DFT results

a-SiO2-CaO-MgO (molar ratio 68:26:6) / r2SCAN+rVV10 (remark: a learned potential made the glass) / ⟨Z*⟩ of Ca 2.32 e / ⟨Z*⟩ of Mg 1.98 e / ⟨Z*⟩ of O -1.70 e / ⟨Z*⟩ of Si 3.13 e
amorphous BaO-doped HfO2 (19 mol% BaO) / r2SCAN+rVV10 (remark: a learned potential made the glass) / ⟨Z*⟩ of Ba 2.84 e / ⟨Z*⟩ of Hf 4.80 e / ⟨Z*⟩ of O -2.45 e
a-Si0.65Mg0.35O0.57N0.72 / r2SCAN+rVV10 (remark: a learned potential made the glass) / ⟨Z*⟩ of Mg 2.08 e / ⟨Z*⟩ of N -2.28 e / ⟨Z*⟩ of O -1.93 e / ⟨Z*⟩ of Si 3.09 e
a-La2O3-Al2O3-Ta2O5 (molar ratio 55:40:5) / r2SCAN+rVV10 (remark: a learned potential made the glass) / ⟨Z*⟩ of Al 2.67 e / ⟨Z*⟩ of La 4.01 e / ⟨Z*⟩ of O -2.29 e / ⟨Z*⟩ of Ta 5.56 e
a-Se39Te38Ge23 / r2SCAN+rVV10 (remark: a learned potential made the glass) / ⟨Z*⟩ of Ge 2.42 e / ⟨Z*⟩ of Se -1.35 e / ⟨Z*⟩ of Te -0.06 e
amorphous Al68Hf32 oxide / r2SCAN+rVV10 (remark: a learned potential made the glass) / ⟨Z*⟩ of Al 2.89 e / ⟨Z*⟩ of Hf 4.64 e / ⟨Z*⟩ of O -2.08 e
amorphous Sc2O3-doped Al2O3 (8 mol% Sc2O3) / r2SCAN+rVV10 (remark: a learned potential made the glass) / ⟨Z*⟩ of Al 2.77 e / ⟨Z*⟩ of O -1.88 e / ⟨Z*⟩ of Sc 3.48 e
amorphous Ga27Si19Sb8Te46 / r2SCAN+rVV10 (remark: a learned potential made the glass) / ⟨Z*⟩ of Ga 2.21 e / ⟨Z*⟩ of Sb 1.07 e / ⟨Z*⟩ of Si 0.54 e / ⟨Z*⟩ of Te -1.71 e
amorphous Zr50Hf30La20 oxide / r2SCAN+rVV10 (remark: a learned potential made the glass) / ⟨Z*⟩ of Hf 5.00 e / ⟨Z*⟩ of La 4.36 e / ⟨Z*⟩ of O -2.56 e / ⟨Z*⟩ of Zr 5.01 e
a-SiO2-Al2O3-B2O3 (molar ratio 71.8:19.2:9) / r2SCAN+rVV10 (remark: a learned potential made the glass) / ⟨Z*⟩ of Al 2.66 e / ⟨Z*⟩ of B 2.22 e / ⟨Z*⟩ of O -1.63 e / ⟨Z*⟩ of Si 3.19 e
amorphous As30Ge11Si11Te48 / r2SCAN+rVV10 (remark: a learned potential made the glass) / ⟨Z*⟩ of As 0.22 e / ⟨Z*⟩ of Ge 2.05 e / ⟨Z*⟩ of Si 1.73 e / ⟨Z*⟩ of Te -1.00 e
a-Se63Ge18Sn13Sb6 / r2SCAN+rVV10 (remark: a learned potential made the glass) / ⟨Z*⟩ of Ge 2.50 e / ⟨Z*⟩ of Sb 3.19 e / ⟨Z*⟩ of Se -1.62 e / ⟨Z*⟩ of Sn 2.96 e